{"formula": "O6 Sb1 Sc1 Ti1", "sg": "P-31c", "case": "Nb substitutional on Ti (NbTi)", "xc": "r2SCAN with HSE06 band edges", "emission FWHM at 300 K for hole capture in charge state 0 [eV]": 0.62}
{"formula": "amorphous HfO2", "case": "F substitutional on O (FO), avg. over sites", "xc": "r2SCAN", "remark": "the same calculation in HSE06 failed its lab check; a learned potential made the glass", "ε(0/+1) − Ev [eV]": 4.06, "ε(-1/0) − Ev [eV]": 3.95, "ε(-1/+1) − Ev [eV]": 4.01}